DFT results

At the PET-OMat-S (machine-learned potential) level, AlGaZn2Ce in Imm2 shows a volume of the conventional unit cell (Z = 2) of 192.4 Å³ and a volume per atom of 19.24 Å³.
At the PET-OMAD-S (machine-learned potential) level, ScInN2 in R-3m shows a volume of the conventional unit cell (hexagonal axes) of 142.1 Å³, a number of formula units Z of 3 and a volume per atom of 11.84 Å³.
At the r2SCAN-L level, full-Heusler Co2MnSi shows a volume of the conventional unit cell (Z = 4) of 175.7 Å³.
According to r2SCAN+rVV10, Sn15FeTe16 in Fmm2 has a volume of the conventional unit cell (128 atoms) of 3988 Å³.
At the PBEsol level, LaSH in P-6m2 shows a volume of the conventional unit cell (Z = 1) of 52.77 Å³ and a volume per atom of 17.59 Å³.
According to PET-OMAD-S (machine-learned potential), IrLa2O5 in I4/m has a volume of the conventional unit cell of 472.9 Å³ and a number of atoms in the cell of 32.
According to MACE-MPA-0+D3(BJ) (machine-learned potential), MoKCs2Cl6 in Fm-3m has a volume of the conventional unit cell of 1270 Å³, a number of atoms in the cell of 40 and a volume per atom of 31.75 Å³.
According to PBE+U, Cu4V3MnO8 in R-3m has a volume of the conventional unit cell (hexagonal axes, 48 atoms) of 503.5 Å³.
At the vdW-DF-cx level, alpha-tin(II) oxide in P4/nmm shows a volume of the conventional unit cell of 71.70 Å³ and a number of atoms in the cell of 4.
According to PBEsol, GaAl2 in I4/mmm (remark: doubtful: the k-mesh, or the interpolation on it, may be too coarse) has a volume of the conventional unit cell (Z = 2) of 99.73 Å³.
At the r²SCAN level, Nd2PdO4 in I4/mmm shows a volume of the conventional unit cell (14 atoms) of 198.5 Å³.
At the PBE+U level, ZnCdTe2 in R3m shows a volume of the conventional unit cell (hexagonal axes) of 396.0 Å³ and a number of formula units Z of 3.
At the PET-OMat-S (machine-learned potential) level, GaBN2 in R3m shows a volume of the conventional unit cell (hexagonal axes, 12 atoms) of 105.6 Å³.
According to r²SCAN, Ac2PbSrO6 in R3 has a volume of the conventional unit cell (hexagonal axes) of 515.1 Å³ and a number of atoms in the cell of 30.
At the PBEsol level, GaIn3P4 in P3m1 shows a volume of the conventional unit cell of 192.4 Å³ and a number of formula units Z of 1.
According to PBEsol, omega-zirconium has a volume of the conventional unit cell (3 atoms) of 66.33 Å³.
According to PBE+D3, EuMg2Sb2 in P-3m1 has a volume of the conventional unit cell of 140.9 Å³, a number of atoms in the cell of 5 and a volume per atom of 28.18 Å³.
According to r2SCAN+D3(BJ), Mg4CuZn in I422 has a volume of the conventional unit cell of 216.5 Å³ and a number of formula units Z of 2.
According to HSE06+D3, LaGaO2S in P4mm has a volume of the conventional unit cell (Z = 1) of 83.14 Å³.
According to MACE-MPA-0 (machine-learned potential), HfNi6Sn in P-6m2 has a volume of the conventional unit cell (8 atoms) of 103.4 Å³.
According to r²SCAN, SnFe7 in Im-3m has a volume of the conventional unit cell of 205.0 Å³ and a number of formula units Z of 2.
According to PBE, PdSn4 in Ccce has a volume of the conventional unit cell (20 atoms) of 499.4 Å³.
According to r²SCAN, GaPd2SrSi in P4/nmm has a volume of the conventional unit cell of 191.6 Å³, a number of formula units Z of 2 and a volume per atom of 19.16 Å³.
At the r2SCAN+D3 level, bismuth oxyselenide (Bi2O2Se) in I4/mmm shows a volume of the conventional unit cell of 183.1 Å³ and a number of atoms in the cell of 10.
According to r²SCAN, Cu2Y2Zn2As3P in Cm has a volume of the conventional unit cell of 380.4 Å³ and a number of formula units Z of 2.
According to r²SCAN, Rh3ScSi2 in Imma has a volume of the conventional unit cell of 364.6 Å³ and a number of atoms in the cell of 24.
According to r²SCAN, Hg2CuBS4 in I-4 has a volume of the conventional unit cell of 308.2 Å³ and a number of atoms in the cell of 16.
According to r²SCAN, Ti4Co3Pd9 in P-3m1 has a volume of the conventional unit cell (Z = 1) of 225.9 Å³.
According to PBEsol+D3(BJ), zinc-blende HgSe in F-43m has a volume of the conventional unit cell of 224.8 Å³, a number of formula units Z of 4 and a volume per atom of 28.10 Å³.
At the HSE06 level, AlAuSc2 in P4/mmm shows a volume of the conventional unit cell of 78.71 Å³ and a number of formula units Z of 1.
According to PBEsol, SrAsO3 in C2/m has a volume of the conventional unit cell of 243.2 Å³ and a number of atoms in the cell of 20.
According to r2SCAN+U, Rh2Ni5O8 in Immm has a volume of the conventional unit cell (Z = 2) of 297.6 Å³ and a volume per atom of 9.920 Å³.